{"compound": "Mg2ZnSeS2", "space_group": "Cmc2_1", "method": "r2SCAN meta-GGA", "hydrostatic pressure coefficient of the energy gap [meV/GPa]": 83.4, "computed band gap volume deformation potential [eV]": -5.12, "computed direct-gap volume deformation potential a_V [eV]": -5.12, "bulk modulus B [GPa]": 61.4}
{"compound": "K2SrVB5O12", "space_group": "P2_1", "method": "r2SCAN meta-GGA", "hydrostatic pressure coefficient of the energy gap [meV/GPa]": 22.5, "computed band gap volume deformation potential [eV]": -1.06, "computed direct-gap volume deformation potential a_V [eV]": -0.99, "bulk modulus B [GPa]": 47.0}
{"compound": "Ti2Pd2AlSb", "space_group": "I-42d", "method": "r2SCAN meta-GGA", "hydrostatic pressure coefficient of the energy gap [meV/GPa]": 7.8, "computed band gap volume deformation potential [eV]": -1.03, "computed direct-gap volume deformation potential a_V [eV]": -1.07, "bulk modulus B [GPa]": 131}
{"compound": "Al2TiCl8", "space_group": "C2/c", "method": "r2SCAN+U+rVV10", "hydrostatic pressure coefficient of the energy gap [meV/GPa]": -61.2, "computed band gap volume deformation potential [eV]": 0.71, "computed direct-gap volume deformation potential a_V [eV]": 0.49, "d ln μ/d ln V of the magnetic moment μ": 0.00, "bulk modulus B [GPa]": 11.6}
{"compound": "FeIn2Te4", "space_group": "I-4", "method": "r2SCAN+rVV10", "hydrostatic pressure coefficient of the energy gap [meV/GPa]": -25.6, "computed band gap volume deformation potential [eV]": 0.76, "computed direct-gap volume deformation potential a_V [eV]": 0.52, "d ln μ/d ln V of the magnetic moment μ": 0.12, "bulk modulus B [GPa]": 29.6}
{"compound": "monoclinic praseodymium scandium borate", "method": "r2SCAN meta-GGA", "remark": "4f levels left out", "hydrostatic pressure coefficient of the energy gap [meV/GPa]": 27.1, "computed band gap volume deformation potential [eV]": -4.07, "computed direct-gap volume deformation potential a_V [eV]": -4.88, "bulk modulus B [GPa]": 150}
{"compound": "tribarium silicate (Ba3SiO5)", "space_group": "P-43m", "method": "r2SCAN meta-GGA", "hydrostatic pressure coefficient of the energy gap [meV/GPa]": 17.4, "computed band gap volume deformation potential [eV]": -1.42, "computed direct-gap volume deformation potential a_V [eV]": -1.42, "bulk modulus B [GPa]": 81.4}
{"compound": "TlHg6Se4Br5", "space_group": "I4/m", "method": "r2SCAN+rVV10", "hydrostatic pressure coefficient of the energy gap [meV/GPa]": -22.2, "computed band gap volume deformation potential [eV]": 0.57, "computed direct-gap volume deformation potential a_V [eV]": -0.50, "bulk modulus B [GPa]": 25.5}
{"compound": "Ca2MnGaS5", "space_group": "Cmc21", "method": "r2SCAN meta-GGA", "hydrostatic pressure coefficient of the energy gap [meV/GPa]": -56.3, "computed band gap volume deformation potential [eV]": 2.81, "computed direct-gap volume deformation potential a_V [eV]": 2.76, "d ln μ/d ln V of the magnetic moment μ": 0.23, "bulk modulus B [GPa]": 50.0}
{"compound": "C14H6AgN7O3", "space_group": "Cm", "method": "r2SCAN+rVV10", "hydrostatic pressure coefficient of the energy gap [meV/GPa]": -55.8, "computed band gap volume deformation potential [eV]": 0.81, "computed direct-gap volume deformation potential a_V [eV]": 0.83, "bulk modulus B [GPa]": 14.5}
{"compound": "Ti2SnO6", "space_group": "P-31m", "method": "r2SCAN meta-GGA", "hydrostatic pressure coefficient of the energy gap [meV/GPa]": 13.9, "computed band gap volume deformation potential [eV]": -3.04, "computed direct-gap volume deformation potential a_V [eV]": -3.91, "bulk modulus B [GPa]": 219}
{"compound": "SrPdV2O8", "space_group": "P-3m1", "method": "r2SCAN meta-GGA", "hydrostatic pressure coefficient of the energy gap [meV/GPa]": 18.5, "computed band gap volume deformation potential [eV]": -1.49, "computed direct-gap volume deformation potential a_V [eV]": -2.44, "bulk modulus B [GPa]": 80.6}
{"compound": "Ba2BiF8", "space_group": "Imm2", "method": "r2SCAN meta-GGA", "hydrostatic pressure coefficient of the energy gap [meV/GPa]": -22.5, "computed band gap volume deformation potential [eV]": 1.17, "computed direct-gap volume deformation potential a_V [eV]": 0.21, "d ln μ/d ln V of the magnetic moment μ": 0.06, "bulk modulus B [GPa]": 52.1}
{"compound": "SrIr2P2", "space_group": "P3_221", "method": "r2SCAN meta-GGA", "hydrostatic pressure coefficient of the energy gap [meV/GPa]": 12.5, "computed band gap volume deformation potential [eV]": -1.78, "computed direct-gap volume deformation potential a_V [eV]": -1.78, "bulk modulus B [GPa]": 142}
{"compound": "Zr3O3N2", "space_group": "Cmc2_1", "method": "r2SCAN meta-GGA", "hydrostatic pressure coefficient of the energy gap [meV/GPa]": 7.1, "computed band gap volume deformation potential [eV]": -1.31, "computed direct-gap volume deformation potential a_V [eV]": -0.86, "bulk modulus B [GPa]": 183}
{"compound": "Sr2Fe2OSe2F2", "space_group": "I4/mmm", "method": "r2SCAN meta-GGA", "hydrostatic pressure coefficient of the energy gap [meV/GPa]": -6.1, "computed band gap volume deformation potential [eV]": 0.42, "computed direct-gap volume deformation potential a_V [eV]": 0.42, "d ln μ/d ln V of the magnetic moment μ": 0.10, "bulk modulus B [GPa]": 69.1}
{"compound": "Rb2CdCl4", "space_group": "I4/mmm", "method": "r2SCAN+rVV10", "hydrostatic pressure coefficient of the energy gap [meV/GPa]": 12.3, "computed band gap volume deformation potential [eV]": -0.31, "computed direct-gap volume deformation potential a_V [eV]": -2.68, "bulk modulus B [GPa]": 25.1}
{"compound": "CuAuAl2S4", "space_group": "I-42m", "method": "r2SCAN meta-GGA", "hydrostatic pressure coefficient of the energy gap [meV/GPa]": 52.5, "computed band gap volume deformation potential [eV]": -4.51, "computed direct-gap volume deformation potential a_V [eV]": -4.51, "bulk modulus B [GPa]": 86.0}
{"compound": "RbBe2F5", "space_group": "C2", "method": "r2SCAN meta-GGA", "hydrostatic pressure coefficient of the energy gap [meV/GPa]": 247, "computed band gap volume deformation potential [eV]": -4.56, "computed direct-gap volume deformation potential a_V [eV]": -4.51, "bulk modulus B [GPa]": 18.5}
{"compound": "Mg2MnHfO6", "space_group": "R3", "method": "r2SCAN+U", "hydrostatic pressure coefficient of the energy gap [meV/GPa]": 25.4, "computed band gap volume deformation potential [eV]": -4.87, "computed direct-gap volume deformation potential a_V [eV]": -4.39, "d ln μ/d ln V of the magnetic moment μ": 0.48, "bulk modulus B [GPa]": 192}
{"compound": "LaPtAlO6", "space_group": "P312", "method": "r2SCAN meta-GGA", "hydrostatic pressure coefficient of the energy gap [meV/GPa]": -8.6, "computed band gap volume deformation potential [eV]": 1.26, "computed direct-gap volume deformation potential a_V [eV]": 1.83, "d ln μ/d ln V of the magnetic moment μ": 0.43, "bulk modulus B [GPa]": 147}
{"compound": "KAsClF3", "space_group": "P-1", "method": "r2SCAN meta-GGA", "hydrostatic pressure coefficient of the energy gap [meV/GPa]": 54.3, "computed band gap volume deformation potential [eV]": -0.93, "computed direct-gap volume deformation potential a_V [eV]": -1.45, "bulk modulus B [GPa]": 17.2}
{"compound": "Lu2TiO5", "space_group": "C2/c", "method": "r2SCAN meta-GGA", "hydrostatic pressure coefficient of the energy gap [meV/GPa]": 12.5, "computed band gap volume deformation potential [eV]": -2.00, "computed direct-gap volume deformation potential a_V [eV]": -2.51, "bulk modulus B [GPa]": 160}
{"compound": "Zn3CrN4", "space_group": "Pmn2_1", "method": "r2SCAN meta-GGA", "hydrostatic pressure coefficient of the energy gap [meV/GPa]": 3.5, "computed band gap volume deformation potential [eV]": -0.60, "computed direct-gap volume deformation potential a_V [eV]": -0.74, "bulk modulus B [GPa]": 169}
{"compound": "ordered Mg0.2Cd0.8Te", "space_group": "R3m", "method": "r2SCAN+rVV10", "hydrostatic pressure coefficient of the energy gap [meV/GPa]": 77.4, "computed band gap volume deformation potential [eV]": -3.21, "computed direct-gap volume deformation potential a_V [eV]": -3.21, "bulk modulus B [GPa]": 41.5}
{"compound": "K3PdH5", "space_group": "P4/mbm", "method": "r2SCAN meta-GGA", "hydrostatic pressure coefficient of the energy gap [meV/GPa]": -42.9, "computed band gap volume deformation potential [eV]": 0.80, "computed direct-gap volume deformation potential a_V [eV]": 0.80, "bulk modulus B [GPa]": 18.6}
{"compound": "K2SbBr5", "space_group": "C2", "method": "r2SCAN+rVV10", "hydrostatic pressure coefficient of the energy gap [meV/GPa]": -346, "computed band gap volume deformation potential [eV]": 2.69, "computed direct-gap volume deformation potential a_V [eV]": 2.64, "bulk modulus B [GPa]": 7.8}
{"compound": "MgSe2O6F2", "space_group": "P-3", "method": "r2SCAN+rVV10", "hydrostatic pressure coefficient of the energy gap [meV/GPa]": 15.2, "computed band gap volume deformation potential [eV]": -0.34, "computed direct-gap volume deformation potential a_V [eV]": -0.08, "bulk modulus B [GPa]": 22.4}
{"compound": "FeSi2O6", "space_group": "C2/c", "method": "r2SCAN+U+rVV10", "hydrostatic pressure coefficient of the energy gap [meV/GPa]": 26.6, "computed band gap volume deformation potential [eV]": -1.05, "computed direct-gap volume deformation potential a_V [eV]": -0.37, "d ln μ/d ln V of the magnetic moment μ": 0.15, "bulk modulus B [GPa]": 39.5}
{"compound": "Sn3(AsO4)F3", "space_group": "R3", "method": "r2SCAN meta-GGA", "hydrostatic pressure coefficient of the energy gap [meV/GPa]": -200, "computed band gap volume deformation potential [eV]": 2.96, "computed direct-gap volume deformation potential a_V [eV]": 2.68, "bulk modulus B [GPa]": 14.8}
{"compound": "Mo2NCl7", "space_group": "P-1", "method": "r2SCAN+U+rVV10", "hydrostatic pressure coefficient of the energy gap [meV/GPa]": -122, "computed band gap volume deformation potential [eV]": 1.40, "computed direct-gap volume deformation potential a_V [eV]": 1.44, "d ln μ/d ln V of the magnetic moment μ": -0.43, "bulk modulus B [GPa]": 11.5}
{"compound": "ordered CdTe0.8Se0.2", "space_group": "P3m1", "method": "r2SCAN+rVV10", "hydrostatic pressure coefficient of the energy gap [meV/GPa]": 24.9, "computed band gap volume deformation potential [eV]": -1.10, "computed direct-gap volume deformation potential a_V [eV]": -1.10, "bulk modulus B [GPa]": 44.1}